{"compound": "BaAgC8", "space_group": "P6mm", "method": "r2SCAN+rVV10", "total magnetic moment [μB/formula unit]": 0.00}
{"compound": "K2CdMnCl6", "space_group": "Fm-3m", "method": "r2SCAN+U+rVV10", "total magnetic moment [μB/formula unit]": 0.00}
{"compound": "K2V4O11", "space_group": "C2", "method": "r²SCAN", "total magnetic moment [μB/formula unit]": 0.00}
{"compound": "γ′-TiCo3", "method": "r²SCAN", "remark": "doubtful", "total magnetic moment [μB/formula unit]": 2.80}
{"compound": "Ag5Sn2", "space_group": "C2/c", "method": "r²SCAN", "total magnetic moment [μB/formula unit]": 0.00}
{"compound": "CsCuTiSe3", "space_group": "Cmcm", "method": "r2SCAN+rVV10", "total magnetic moment [μB/formula unit]": 0.00}
{"compound": "CsGaF3", "space_group": "Fm-3m", "method": "r2SCAN+rVV10", "total magnetic moment [μB/formula unit]": 0.00}
{"compound": "Cs2InSbCl6", "space_group": "R-3", "method": "r²SCAN", "total magnetic moment [μB/formula unit]": 0.00}
{"compound": "AgBiP2Se6", "space_group": "P-31c", "method": "r2SCAN+rVV10", "total magnetic moment [μB/formula unit]": 0.00}
{"compound": "WSeS", "space_group": "P-6m2", "method": "rev-vdW-DF2", "total magnetic moment [μB/formula unit]": 0.00}
{"compound": "Hf2OsZn", "space_group": "Fm-3m", "method": "r²SCAN", "total magnetic moment [μB/formula unit]": 0.00}
{"compound": "TaOs", "space_group": "Pmma", "method": "GGA-PBE", "total magnetic moment [μB/formula unit]": 0.00}